Simulation summary

When holes in alpha-quartz GeO₂ (space group P3₁21, #152) is calculated with PBEsol on HSE06 bands + spin-orbit coupling (remark: At their thermal speed the carriers would travel less than 0.5 nm between collisions, so transport in bands, which the calculation assumes, doesn't hold), the all-valley density-of-states mass m_DOS at 300 K is 24 m₀, the effective DOS N_eff (T = 300 K) is 290 ×10¹⁹ per cm³, the modelled thermoelectric power at 1 × 10¹⁸ carriers/cm³ and 300 K is 820 μV K⁻¹, the highest model-predicted power factor (PF) at 300 K is 4.5 μW/(cm K²), the high-frequency dielectric constant is 2.80 and the static dielectric constant is 6.0.